DFT results

crystal & symmetry & system & theory & result \\
\hline
Zn$_3$Sn$_2$O$_7$ & Cmc2$_1$ & (110) surface, terminated by O over Zn, from the bulk band edges & r2SCAN & E$_{vac}$ − E$_{CBM}$ 5.72 eV \\
anorpiment (As2S3) & P-1 & P on S's site, site 2i at 0.31 0.78 0.62, in the growth that favours it most & r2SCAN+rVV10 with HSE06 band edges & formation energy at the VBM for charge state +1 1.05 eV; formation energy at the VBM for charge state 0 1.92 eV; formation energy at the VBM for charge state -1 3.10 eV \\
KAgC$_2$ & P4/mmm & (110) surface, 6.0 Å film & HSE06 & mean distance to the closest neighbouring atom 1.889 Å; slab thickness between the outermost nuclei 3.142 Å; shortest nearest-neighbor distance 1.238 Å \\
SrAs$_3$ & C2/m & - & MS0 & near-Fermi-level density of states (DOS, window half-width ≈ 0.2 eV) 0.044 states/eV per atom \\
Y$_2$NiSn$_6$ & Cmmm & - & r2SCAN & EFG tensor eigenvalue V$_{zz}$ for Y -0.89 ×10²¹ V/m²; quadrupole asymmetry parameter for yttrium 0.52; EFG tensor eigenvalue V$_{zz}$ for Ni -2.47 ×10²¹ V/m²; quadrupole asymmetry parameter for nickel 0.09; absolute value of the nuclear quadrupole coupling constant of nickel 9.69 MHz; highest NQR transition frequency for Ni 4.85 MHz \\
MnPd12Sn3 & P4/mmm & - & r2SCAN & formation enthalpy -0.46 eV atom⁻¹ \\
La$_2$Hf$_2$O$_7$ & Cmc2$_1$ & - & r2SCAN & C$_{44}$ 23.1 GPa; C$_{55}$ 93.4 GPa; C$_{66}$ 77.8 GPa \\
Ta$_x$Ho$_{1-x}$B$_2$ (x = 0.25) & P6/mmm & randomly mixed alloy & r2SCAN & ⟨d$_{NN}$(Ta–B)⟩ 2.57 Å; ⟨d$_{NN}$(Ho–B)⟩ 2.63 Å \\
Ta5Nb6Mo & Cmmm & - & r2SCAN & EFG tensor eigenvalue V$_{zz}$ for Mo 1.28 ×10²¹ V/m²; quadrupole asymmetry parameter for molybdenum 0.35; absolute value of the nuclear quadrupole coupling constant of molybdenum 0.684 MHz; highest NQR transition frequency for Mo 0.200 MHz \\
C$_{10}$H$_6$Br$_2$Cl$_2$CuF$_2$N$_2$ & P2$_1$/c & - & r2SCAN+rVV10 shifted to the HSE06 gap & direct absorption edge (α = 1 μm⁻¹) 3.60 eV; calculated absorption edge offset above E$_g$ 0.30 eV; direct absorption edge (α = 10 μm⁻¹) 4.59 eV; coefficient of direct absorption for 589 nm light 0.00 per μm; η$_{max}$ of an ideal 0.5 μm thick solar cell (direct transitions only) 0.7 % \\
Pd$_5$B$_2$ & C2/c & (110) surface & r2SCAN & surface formation energy 1.71 J/m² \\
SrCaCuAs$_2$ & Cmc2$_1$ & - & r2SCAN & lightness in the CIE L*a*b* color space 54; CIELAB a* -1; b* value -14; C*$_{ab}$ 14 \\